At the HSE06+D3 level, potassium silver vanadium sulfide (K2AgVS4) [#70] shows a unit cell volume (Z = 8) of 1543 Å³ and a volume per atom of 24.11 Å³. According to SevenNet-0 (machine-learned potential), CoAg2 intermetallic [#164] (remark: not the ground state) has a unit cell volume (Z = 1) of 46.57 Å³ and a volume per atom of 15.52 Å³. According to DFT-PBEsol, scandium indium gallium nitride (Sc3In2Ga2N7) [#160] has a unit cell volume (hexagonal axes) of 465.5 Å³ and a number of formula units Z of 3. At the DFT-PBE level, silver chromium diselenide [#160] shows a unit cell volume (hexagonal axes, 12 atoms) of 257.4 Å³. According to DFT-PBE, calcium hydride chloride [#194] has a unit cell volume of 104.7 Å³ and a number of formula units Z of 2. At the LAK level, ZrO2 [P42/nmc] shows a unit cell volume (6 atoms) of 69.95 Å³. At the DFT (LDA) level, Al2B3N4Sb [Imm2] shows a unit cell volume of 205.7 Å³ and a number of atoms in the cell of 20. According to SevenNet-0 (machine-learned potential), sodium dititanate [#12] has a unit cell volume (Z = 2) of 256.3 Å³ and a volume per atom of 14.24 Å³.